Computed values

HSE06 gives Fe on Al's site in amorphous LaAlO3 (mean over sites) (remark: this method missed its lab check; a learned potential made the glass; only 3 of 6 sites gave a value; often inside a band) a vertical level above valence band (charge 0 to +1) of -0.13 eV and a vertical level below conduction band (charge 0 to +1) of 5.38 eV. HSE06 gives C incorporated on the N site (C_{N}) in amorphous O-Hf-Si-N (18.2 at.% Hf, 18.2 at.% Si and 18.2 at.% N, balance O) (mean over sites) (remark: this method missed its lab check in oxides; a learned potential made the glass; only 2 of 6 sites gave a value) a vertical level above valence band (charge +1 to 0) of 3.25 eV and a vertical level below conduction band (charge +1 to 0) of 1.20 eV.